compound & symmetry & functional & remark & result \\
\hline
BaNiC2 & Amm2 & r2SCAN & - & square root of the a-axis mean-square displacement of C at 298 K 0.096 Å; RMS atomic displacement (C, b axis, 298 K) 0.068 Å; u_rms of C along c at 298 K 0.079 Å \\
PdAs2 on a c-BN (110) substrate & - & r2SCAN with HSE06 band edges & this method failed its lab check & n-SBH 2.65 eV; p-SBH 3.13 eV \\